Calculations on rhodium oxyhydroxide (RhO(OH)) (No. 14) with r2SCAN yield a density of 6.84 g/cm³ and a cohesive energy of 4.38 eV/atom.
With r2SCAN, we obtain for BeMgSrSb<sub>2</sub> (No. 156) a density of 4.43 g/cm³, an energy above competing phases of 114 meV/atom and a cohesive energy of 3.08 eV/atom.
With r2SCAN, we obtain for InHf<sub>2</sub>N (No. 194) a density of 12.05 g/cm³, an energy above competing phases of -27 meV/atom, a cohesive energy of 6.11 eV/atom and a states at Fermi level of 0.36 per eV per atom.
With r2SCAN, we obtain for In<sub>4</sub>Sr (No. 139) a density of 6.22 g/cm³, an energy above competing phases of -12 meV/atom, a cohesive energy of 2.69 eV/atom and a states at Fermi level of 0.18 per eV per atom.
With r2SCAN, we obtain for Hf<sub>4</sub>Bi<sub>2</sub>N<sub>3</sub> (No. 164) a density of 12.62 g/cm³, a cohesive energy of 6.20 eV/atom and a states at Fermi level of 0.33 per eV per atom.
With r2SCAN, we obtain for BeIrSi (No. 62) a density of 10.60 g/cm³, a cohesive energy of 5.78 eV/atom and a states at Fermi level of 0.159 per eV per atom.
With r2SCAN, we obtain for CoCaGe<sub>3</sub> (No. 107) a density of 5.91 g/cm³, a cohesive energy of 4.04 eV/atom and a states at Fermi level of 0.36 per eV per atom.
With r2SCAN+rVV10, we obtain for rhombohedral Bi2Se3 (R-3m) a density of 7.48 g/cm³, an energy above competing phases of -72 meV/atom and a cohesive energy of 3.08 eV/atom. As measured, it has a density of 7500 kg/m³ and a cohesive energy of 2.62 eV per atom (heats of formation).
Calculations on ReCl5 (C2/c) with r2SCAN+rVV10 yield a density of 4.21 g/cm³ and a cohesive energy of 3.26 eV/atom. When ReCl5 (P21/c) is measured, the density is 3.98 g/cm³.
With PBEsol, we obtain for zirconium dodecaboride (ZrB<sub>12</sub>) (No. 225) a density of 3.67 g/cm³ and a states at Fermi level of 0.10 per eV per atom. Experimentally, it has a density of 3.7 g/cm³ (UB12 type, theoretical, from lattice).
Calculations on Heusler InAu<sub>2</sub>Y with r2SCAN yield a density of 11.82 g/cm³, an energy above competing phases of -20 meV/atom, a cohesive energy of 4.12 eV/atom and a states at Fermi level of 0.39 per eV per atom.
Calculations on silver selenide (Ag<sub>2</sub>Se) (No. 57) with r2SCAN+D4 yield a density of 7.72 g/cm³. When Ag2Se (P212121) is measured, the density is 8 g/cm³.
Calculations on AuBr3 (I4/mcm) with r2SCAN+rVV10 yield a density of 5.83 g/cm³ and a cohesive energy of 2.20 eV/atom.
Calculations on dolomite-type barium titanium borate with r2SCAN yield a density of 4.18 g/cm³, an energy above competing phases of -8 meV/atom and a cohesive energy of 6.67 eV/atom.
With r2SCAN, we obtain for AlTm<sub>3</sub>S<sub>6</sub> (No. 146) a density of 5.14 g/cm³.
With r2SCAN, we obtain for SnCu<sub>2</sub>S<sub>4</sub> (No. 164) a density of 4.58 g/cm³, a cohesive energy of 3.62 eV/atom and a states at Fermi level of 0.275 per eV per atom.